DFT results

Crystal  Space group  Theory  Result
potassium copper zirconium oxide (KCu3Zr2O6)  C2/m  HSEsol  total magnetization per formula unit 0.00 μB
NaMgBO3  C2/m  r2SCAN  net moment per formula unit 0.00 μB